Compound  Symmetry  Case  Method  Remark  Result
Rh7ScCa2As3  I-4m2  -  r²SCAN  -  Re(ε) at 633 nm -4.9; imaginary permittivity ε″ at 633 nm 18
PdP2O7  P21/c  -  r²SCAN  -  upper limit of the phonon spectrum 1173 1/cm; phonon band centre 523 1/cm; Debye temperature θD from the average phonon frequency 1004 K; widest gap in the phonon density of states 151 1/cm; zero-point energy 97.3 meV atom⁻¹; constant-volume specific heat capacity at 298 K 0.553 kJ/(kg K)
MnNiMg6O8  P4/mmm  -  r2SCAN+U  -  r.m.s. amplitude of thermal vibration of Mg along the c-axis at T = 298 K 0.065 Å; √⟨u_⊥c²⟩ of Mg at 298 K 0.066 Å; r.m.s. amplitude of thermal vibration of Ni along the c-axis at T = 298 K 0.060 Å; √⟨u_⊥c²⟩ of Ni at 298 K 0.061 Å; r.m.s. amplitude of thermal vibration of Mn along the c-axis at T = 298 K 0.066 Å; √⟨u_⊥c²⟩ of Mn at 298 K 0.062 Å
NH4CsCl2  I4_1/amd  -  r²SCAN  -  energy above the convex hull 36 meV atom⁻¹; cohesive energy (E_coh) 3.20 eV/atom; theoretical density 2.36 g/cc
Cu3LaGe2  P6_3/mmc  -  MACE-MPA-0 (machine-learned potential)  -  E_f -0.36 eV/atom
amorphous silicon-hydrogen (88 at.% Si and 12 at.% H, density 2.167 g/cm³)  -  -  r2SCAN+rVV10  a learned potential made the glass  scalar pressure P 0.2 GPa
Zr5Ge1.5Ir1.5  P6_3/mcm  random solid solution  r²SCAN  -  alloy mixing energy E_mix 61.7 meV atom⁻¹; Ω (regular solution model) 0.658 eV per shared site; net spin moment ms 0.00 μB per atom; theoretical density 8.93 g/cc; deviation from Vegard's law, (V − V_Vegard)/V_Vegard 1.4 %
krautite (MnHAsO4·H2O)  -  -  HSE06  -  computed Eg 3.76 eV